{"compound": "wurtzite magnesium telluride", "method": "RPA@r²SCAN", "energy relative to the P-3m1 structure [meV/atom]": -73.32}
{"compound": "(110)-oriented MoSi2 contact on (111)-oriented silicon, with antimony substituted for silicon at the interface", "system": "1.95 × 10¹⁴ atoms per square centimeter", "method": "r²SCAN", "remark": "the contact is strongly strained; an idealized interface; this method failed its lab check", "segregation energy (from the interior of Si) [eV]": -0.88, "segregation energy (from the interior of MoSi2) [eV]": -2.47, "partition energy (inside MoSi2 less inside Si) [eV]": 1.59}
{"compound": "Zn2SnO4 (010) [Imma] [spinel (110)] covered by NbO (110) [Pm-3m], coincidence cell 2", "method": "r²SCAN+rVV10", "shortest distance across [Å]": 1.81, "interface dipole [eV]": -2.00}
{"compound": "tetragonal Ca4BiAsO", "space_group": "I4mm, #107", "method": "r²SCAN shifted to the HSE06 gap with spin–orbit coupling", "refractive index at long wavelengths": 2.76, "electronic permittivity": 7.63, "refractive index at 589 nm": 3.24, "birefringence at long wavelengths": 0.070, "birefringence at 589 nm": 0.148, "onset of direct absorption at 1 per μm [eV]": 1.54}
{"compound": "tetragonal CsMg4AsP2", "space_group": "P4/mmm, #123", "method": "r²SCAN+rVV10", "distance to the next valence band [eV]": 0.09}
{"compound": "AuGa", "space_group": "I4/mcm", "method": "r²SCAN", "mean interband ε2 from 800 to 2500 nm": 24}
{"compound": "orthorhombic Ag2GeSeS2", "space_group": "Cmc21, #36", "method": "r²SCAN with spin–orbit coupling", "remark": "The undoped crystal's own electrons and holes change the coefficient by 10 μV/K or more up to 10¹⁹ per cm³ at 900 K, and the second set's often at heavier doping and lower temperature too. Those values hang on the gap, and on giving electrons and holes the same relaxation time. r2SCAN usually makes a gap too narrow. HSE06 gives these bands a gap of 1.45 eV", "undoped carriers of each sign (600 K) [per cm³]": 1.6e+16, "undoped carriers of each sign (900 K) [per cm³]": 4.4e+17}
{"compound": "LuCo6Ge6", "space_group": "P6/mmm", "method": "r²SCAN", "unscreened plasma energy of free electrons [eV]": 2.33, "lowest plasmon [eV]": 19.07, "sunlight absorbed by an opaque piece [%]": 47, "daylight through a 10 nm film [%]": 27, "mean interband ε2 from 800 to 2500 nm": 42}
{"compound": "monoclinic Cs2La2CeO6", "space_group": "C2/m, #12", "method": "r²SCAN", "energy above hull [meV/atom]": 23, "cohesive energy [eV/atom]": 5.78, "density [g/cm³]": 5.26}
{"compound": "Sr2NiPdO5", "space_group": "Cmc21", "method": "r²SCAN+U", "hole mass (along c) [m_e]": 1.6, "hole mass (along b) [m_e]": 4.1, "hole mass (along a) [m_e]": 8.3}
{"compound": "K3YPu2S6", "space_group": "C2/m", "method": "r²SCAN+rVV10", "sizes of spin moments (with spin-orbit coupling, Pu) [μB]": 4.55}
{"compound": "Ta3Nb4W2", "space_group": "C2/m", "method": "r²SCAN", "shear modulus [GPa]": 52.1, "Young's modulus [GPa]": 144, "Poisson ratio": 0.39, "density [g/cm³]": 13.6, "hydrostatic bulk modulus [GPa]": 209, "universal anisotropy index": 0.37}
{"compound": "Np3ZrP4", "space_group": "Cmmm", "method": "r²SCAN", "states at the Fermi level [per eV per atom]": 0.51}
{"compound": "γ-triphosphorus pentanitride", "space_group": "Imm2, #44", "method": "r²SCAN", "largest longitudinal e [C/m²]": 0.75, "largest longitudinal d [pC/N]": 4.1, "largest shear d [pC/N]": 8.2, "size of hydrostatic d [pC/N]": 3.7, "largest longitudinal g [mV m/N]": 47.9, "largest thickness coupling k2 [%]": 3.1}
{"compound": "lacunar spinel AlMo4S8", "space_group": "F-43m, #216", "method": "r²SCAN", "mean electron mass [electron masses]": 11.00}
{"compound": "orthorhombic Cu3Ag2Al8", "space_group": "Cmmm, #65", "method": "r²SCAN", "unscreened plasma energy of free electrons [eV]": 6.56, "least unscreened plasma energy over polarisations [eV]": 5.91, "lowest plasmon [eV]": 15.19, "sunlight absorbed by an opaque piece [%]": 35, "daylight through a 10 nm film [%]": 13, "width of hyperbolic range [eV]": 0.00}
{"compound": "monoclinic Ga2AlP3", "space_group": "Cm, #8", "system": "neutral Al interstitial, 36-atom simulation cell", "method": "r²SCAN", "largest shift of a host atom [Å]": 0.119}
{"compound": "orthorhombic Ca3Ag9Al2", "space_group": "Immm, #71", "method": "r²SCAN", "mean Bader charge (Ca) [e]": 1.43, "mean Bader charge (Ag) [e]": -0.65, "mean Bader charge (Al) [e]": 0.78}
{"compound": "BaYInBr6", "space_group": "P-31c", "method": "r²SCAN+rVV10", "field gradient Vzz (Ba) [×10²¹ V/m²]": 5.32, "field gradient's asymmetry (Ba)": 0.00, "quadrupole coupling size (Ba) [MHz]": 30.4, "highest NQR line (Ba) [MHz]": 15.2, "field gradient Vzz (Y) [×10²¹ V/m²]": 0.45, "field gradient's asymmetry (Y)": 0.00}
{"compound": "rhombohedral Li4Sn3S8", "space_group": "R-3m, #166", "method": "HSE06", "calculated least direct gap [eV]": 1.98, "calculated band gap with spin-orbit coupling [eV]": 1.91, "calculated least direct gap with spin-orbit coupling [eV]": 1.97}
{"compound": "orthorhombic Ca2Zn3Ge", "space_group": "Fmmm, #69", "method": "r²SCAN", "width of hyperbolic range [eV]": 0.00, "mean interband ε2 from 800 to 2500 nm": 34}
{"compound": "VH2P3O10", "space_group": "P21/c", "method": "r²SCAN+U", "shear modulus [GPa]": 26.2, "Young's modulus [GPa]": 62.0, "Poisson ratio": 0.18, "density [g/cm³]": 2.72, "hydrostatic bulk modulus [GPa]": 30.5, "universal anisotropy index": 0.91}
{"compound": "Sr2TeS", "space_group": "R-3m", "system": "holes", "method": "HSE06 with spin–orbit coupling", "highest power factor over relaxation time (with a coefficient of at least 100 microvolt per K, 900 K) [×10¹⁰ W/(m K² s)]": 16}
{"compound": "cubic MgPtCuZn", "space_group": "F-43m, #216", "method": "r²SCAN", "plasma frequency [eV]": 8.19, "rms Fermi velocity [×10⁵ m/s]": 11.1, "resistivity times mean free path [×10⁻¹⁶ Ω m²]": 8.26}